DFT results

Crystal  Symmetry  Functional  Energy separation ΔE to the next valence band [eV]
NaLa₃SiS₇  P6₃  r²SCAN  0.00
Li₅Cu(PO₄)₂  Pm  r²SCAN  0.25
K3H2At3  P-1  r²SCAN+rVV10  0.00
beta-zinc orthophosphate  -  r²SCAN  0.00
C₁₀H₁₄CdN₄O₄  P1̄  r²SCAN+rVV10  0.17
C₂H₆N₄O₄PRb  Fdd2  r²SCAN+rVV10  0.00
potassium thallium indium bromide KTl₂InBr₆  R3̄  r²SCAN+rVV10  0.15
barium tin telluride BaSn₂Te₃  Pmc2₁  r²SCAN+rVV10  0.01
C4H10N4S2  P21/c  r²SCAN+rVV10  0.00
C₆H₁₄Cl₃N₂NaO₈  P1̄  r²SCAN+rVV10  0.10
CaBiO2Br  P21/m  r²SCAN  0.30
Rb-Pb-Sn-Bi compound Rb₂PbSnBi₂  P3m1  r²SCAN+rVV10  0.32
CaPH  P21/m  r²SCAN  0.00
Li3Co2H9  P63/mmc  r²SCAN  0.00
C₉H₁₁NO₄S  P2₁  r²SCAN+rVV10  0.00
CsPbHoCl6  P312  r²SCAN+rVV10  0.75
C₁₀H₂₀N₂O₂  P1̄  r²SCAN+rVV10  0.00
sodium calcium hafnium oxide Na₂CaHf₃O₈  R3m  r²SCAN  0.01
C16H12Cl3NO3  P-1  r²SCAN+rVV10  0.09
Fr₄HBr₃  Cmmm  r²SCAN+rVV10  1.78
rubidium silver fluoride RbAg₂F₃  Pmmn  r²SCAN  0.00
potassium gold iodide KAuI₃  P2₁/c  r²SCAN+rVV10  0.00
C12H8S4  P-1  r²SCAN+rVV10  0.08
Rb2NaSbCl6  Fm-3m  r²SCAN+rVV10  1.28
Cu₂InGaTe₂Se₂  C2  r²SCAN+rVV10  0.01
CsRbSbF₅  Cmcm  r²SCAN  0.03
CsTiSbO4  P21/m  r²SCAN+rVV10  0.47
BaLaON  Pmc2₁  r²SCAN  0.09
SrWON2  Pmc21  r²SCAN  0.00
lead cadmium oxide PbCdO₃  R3̄  r²SCAN  0.00
HoErCBr2  P3m1  r²SCAN+rVV10  0.00
Tl₂ZrBr₄Cl₂  C2/m  r²SCAN+rVV10  0.00